Calculated properties

tetragonal BaLa4Cu5O12 (P4/m, tetragonal) was studied in r2SCAN, where its Néel temperature TN equals 259 K, its mean-field transition temperature TMF equals 459 K, its Weiss constant θ equals -368 K, its spin wave (SW) bandwidth WSW equals 490 meV, its largest spin-wave velocity equals 190 km s⁻¹ and its spin-wave velocity along the slowest direction equals 73 km s⁻¹.
Within r2SCAN, tetragonal Ti2FeAu (P4/mmm, tetragonal) is found to have a Néel temperature TN of 859 K, a mean-field transition temperature TMF of 1200 K, a Weiss constant θ of 1020 K and a spin wave (SW) bandwidth WSW of 419 meV.
Within r2SCAN+rVV10, orthorhombic RbGdHgSe3 (Cmcm, orthorhombic) is found to have a Néel temperature TN of 2.6 K, a mean-field transition temperature TMF of 6.6 K, a Weiss constant θ of -7.4 K, a spin wave (SW) bandwidth WSW of 0.48 meV and a largest spin-wave velocity of 0.25 km s⁻¹.
Within r2SCAN, monoclinic BaLa2IrO6(O2) (P2/m, monoclinic) is found to have a Néel temperature TN of 131 K, a mean-field transition temperature TMF of 213 K, a Weiss constant θ of -215 K, a spin wave (SW) bandwidth WSW of 40 meV, a largest spin-wave velocity of 21 km s⁻¹ and a spin-wave velocity along the slowest direction of 9.4 km s⁻¹.